First-principles data

DFT (PBEsol) run on PtCoO₂ delafossite finished: unit cell volume (hexagonal axes) = 121.0 Å³, number of atoms in the cell = 12, volume per atom = 10.09 Å³
PET-OMat-S (machine-learned potential) run on Ga₄As₃Sb (Pmm2, #25) finished: unit cell volume (8 atoms) = 202.4 Å³, volume per atom = 25.30 Å³
MACE-MPA-0 (machine-learned potential) run on MgCd₄Zn₃S₈ (P3m1, #156) finished: volume of the unit cell = 376.8 Å³, number of formula units Z = 1, volume per atom = 23.55 Å³
AM05 run on V₃Rh₂Pt (P4/mmm, #123) finished: unit-cell volume = 79.97 Å³, number of formula units Z = 1
DFT (r2SCAN) run on Ge₅S₂Se₃ (R-3m, #166) finished: unit-cell volume (hexagonal axes) = 634.3 Å³, number of formula units Z = 3
PET-OMAD-S (machine-learned potential) run on In₆As₂PSb₃ (P31m, #157) finished: unit cell volume (12 atoms) = 369.9 Å³, volume per atom = 30.82 Å³
DFT (r2SCAN) run on cubic molybdic anhydride finished: unit-cell volume = 54.44 Å³, number of formula units Z = 1
PET-OMat-S (machine-learned potential) run on Li₅SbO (F-43m, #216) finished: cell volume V (Z = 4) = 469.9 Å³
LAK run on TaPd₂P₂ (P-3m1, #164) finished: unit cell volume (5 atoms) = 81.67 Å³, volume per atom = 16.33 Å³
DFT-LDA run on OsNBr (P-6m2, #187) finished: unit-cell volume = 84.37 Å³, number of atoms in the cell = 6
PET-OMAD-S (machine-learned potential) run on Ru₂PtAg (Pmmm, #47) finished: cell volume (Z = 1) = 58.05 Å³, volume per atom = 14.51 Å³
DFT (PBEsol) run on Ga₃B₂N₄Sb (Cm, #8) finished: volume of the conventional unit cell = 273.2 Å³, number of formula units Z = 2
DFT (r2SCAN) run on Zr₄GeC₂Se (P-6m2, #187) finished: cell volume V = 132.5 Å³, number of formula units Z = 1
PBE+U run on Na₂MnNb₂O₇ (Cmcm, #63) finished: unit cell volume (48 atoms) = 620.6 Å³, volume per atom = 12.93 Å³
DFT (PBEsol) run on YScInN₃ (P3m1, #156) finished: cell volume V = 75.87 Å³, number of formula units Z = 1
DFT (r2SCAN) run on Nb₈Re (I4/mmm, #139) finished: unit cell volume (18 atoms) = 315.9 Å³